Computed values

ordered VS1.5Se0.5 (P-6m2), P-6m2 order with 15% unlike pairs by PET-OMat-S (machine-learned potential) (remark: doubtful: it includes the strain energy of another functional's geometry) → energy per atom referenced to the P3m1 atomic arrangement 11.46 meV per atom
TiTaNbC3 (P-3m1), P-3m1 order with 33% unlike pairs by SCAN (remark: doubtful: it includes the strain energy of another functional's geometry) → energy per atom referenced to the P3m1 atomic arrangement 0.617 meV per atom